| crystal | space group | theory | cell volume V [Å³] | number of formula units Z | volume per atom [Å³] |
|---|---|---|---|---|---|
| tetragonal CuSr2Si2O7 | P-421m, No. 113 | r2SCAN | 333.4 | 2 | 13.89 |